Nb8Ir (I4/mmm) by r²SCAN => absorption cross section per particle volume (C_abs/V) for a small sphere immersed in water, 400 to 700 nm 12 μm²/μm³, absorption cross section per particle volume (C_abs/V) for a small sphere immersed in water, 700 to 1350 nm 3.2 μm²/μm³
NiAu2 (Cmmm), ordered, space group Cmmm by PBEsol+DMFT => calculated band-gap energy 0.00 eV
C2H5Cu2N5O5S (P21/c) by HSE => maximum absolute local magnetic moment on Cu (atomic-sphere integration) 0.74 μ_B
wurtzite boron phosphide by AFQMC => E_coh 5.254 eV atom⁻¹; vs measured: BP (F-43m): cohesive energy = 5.04 eV per atom (heats of formation)
CaAl2Se4 (Cccm), at 600 K by r2SCAN+rVV10 => 50% thermal conductivity accumulation frequency at 100 nm grain size 60 cm⁻¹, 90% thermal conductivity accumulation frequency at 100 nm grain size 339 cm⁻¹
DySnGe (Cmcm) by r²SCAN => mean Dy on-site force constant 106 N/m, mean Sn on-site force constant 95 N/m, mean Ge on-site force constant 95 N/m
Sc2Pd6Al (R-3m) by r²SCAN => principal EFG component Vzz at the Sc site 1.74 ×10²¹ V/m², ηQ(Sc) 0.00, modulus of the scandium nuclear quadrupole coupling e²Qq/h 9.28 MHz, highest zero-field quadrupole resonance frequency of the Sc nuclei 1.99 MHz, principal EFG component Vzz at the Pd site -9.44 ×10²¹ V/m², ηQ(Pd) 0.08
(010)-oriented Hf3GeN surface (Cmcm), slab: large by r²SCAN => E_ads(O) from r2SCAN -3.379 eV
BaPd2SnP (P4/nmm) by r²SCAN => interband part of Im ε(ω) at a photon energy of 0.5 eV 36, interband part of Im ε(ω) at a photon energy of 0.75 eV 36, interband part of Im ε(ω) at a photon energy of 1 eV 25, interband part of Im ε(ω) at a photon energy of 1.25 eV 19, interband part of Im ε(ω) at a photon energy of 1.5 eV 15, interband part of Im ε(ω) at a photon energy of 2 eV 9.8
Ba2Pb(TeO3)3 (P3) by the Bethe-Salpeter equation (on r2SCAN's bands) => Bethe-Salpeter binding energy Eb of the first singlet exciton 0.242 eV, energy separation from S1 to the first bright excitonic state 0.000 meV, energy difference ΔE between the first non-dark singlet state and the lowest singlet state 0.000 meV, first bright exciton's total oscillator strength 0.73 per nm³, oscillator strength of the first bright exciton along its strongest polarization direction 1.1 per nm³, exciton singlet–triplet splitting 86.7 meV
Co2Cu3Al4 (Pmmm) by GGA-PBEsol => a 3.988 Å, unit cell dimension b 4.061 Å, lattice parameter c 8.124 Å, crystallographic density Dx 5.255 g/cm³, mean nearest-neighbour (NN) spacing 2.409 Å
Nd2Cu2O5 (Pbam), for T = 300 K by r²SCAN => phonon thermal conductivity (κph) 2.7 W m-1 K-1, κ_lat without phonon-isotope scattering 2.7 W m-1 K-1, lattice thermal conductivity including grain-boundary scattering (100 nm grains) 2.3 W m-1 K-1, lattice thermal diffusivity 0.93 mm²/s, ρc_v 2.88 MJ/(m³ K), heat-capacity-weighted anharmonic linewidth (% of frequency) 4.4